First-principles data

- AcTiTaO₆ [P3̄1c]: HSE06 cell volume (Z = 2) 253.1 Å³, volume per atom 14.06 Å³
- Ta2ZnGa2Al3 [P-4m2]: r2SCAN cell volume (Z = 1) 123.4 Å³
- TiMoReS₆ [Cm]: HSE06+D3(BJ) cell volume (18 atoms) 299.6 Å³
- Li2BaSnSTeSe2 [Cm]: LDA cell volume (Z = 2) 418.5 Å³, volume per atom 26.15 Å³
- In₂BiSbO₈ [Immm]: MS1 cell volume (Z = 2) 313.9 Å³, volume per atom 13.08 Å³
- HfWCN [R3m]: PBE cell volume (hexagonal axes, 12 atoms) 134.7 Å³
- CdBe₂Se₃ [Cmc2₁]: HSE06 cell volume (Z = 4) 486.0 Å³
- L11 PtCu [R3̄m]: MACE-MPA-0 (machine-learned potential) cell volume (hexagonal axes, Z = 3) 83.94 Å³